Computed values

Within r²SCAN, ZnHg2Cd2Se5 (space group #8) is found to have a unit-cell volume of 556.6 Å³, a number of formula units Z of 2 and a volume per atom of 27.83 Å³.
TiTeI (space group #12) was studied in HSE, where its cell volume (12 atoms) equals 408.5 Å³ and its volume per atom equals 34.04 Å³.
PbCaNa2O4 (space group #13) was studied in r²SCAN, where its unit cell volume (16 atoms) equals 214.6 Å³ and its volume per atom equals 13.41 Å³.
Within MACE-MPA-0 (machine-learned potential), NiPtFe6 (space group #123) is found to have a unit-cell volume of 99.68 Å³ and a number of atoms in the cell of 8.
Within r2SCAN+D3(BJ), CdCl2 (space group #156) is found to have a volume of the unit cell of 223.4 Å³, a number of formula units Z of 3 and a volume per atom of 24.82 Å³.
Within EAM (force field), WMo (space group P21/m) is found to have a unit cell volume of 63.38 Å³, a number of formula units Z of 2 and a volume per atom of 15.84 Å³.
RhLi2Sb (space group #216) was studied in r²SCAN, where its unit cell volume (16 atoms) equals 241.3 Å³.
BiCe3Na4S8 (space group #166) was studied in r²SCAN, where its cell volume V (hexagonal axes) equals 1184 Å³ and its number of atoms in the cell equals 48.
tetragonal BaPbO3 (space group I4/mcm) was studied in optPBE-vdW, where its unit cell volume (Z = 4) equals 329.4 Å³.
Within PET-OMat-S (machine-learned potential), Ga2BiLaO6 (space group #123) is found to have a unit cell volume (Z = 1) of 119.4 Å³.
Sc2BaSi3O10 (space group #11) was studied in r²SCAN, where its unit-cell volume equals 398.1 Å³, its number of formula units Z equals 2 and its volume per atom equals 12.44 Å³.
Au4PdCa5 (space group #123) was studied in DFT-LDA, where its volume of the unit cell equals 214.1 Å³ and its number of formula units Z equals 1.